Ca4FeMg3O24Si8 (space group #1) by r2SCAN+U → K_0 115 GPa
chalcopyrite AgGaSe2 by r2SCAN+rVV10 → K_0 60 GPa [experimental value: bulk modulus = 65 GPa (chalcopyrite)]
CuNZr3 (space group #63) by PBEsol → K_0 155 GPa
MgRh4Sn3 (space group #139) by r2SCAN → K_0 159 GPa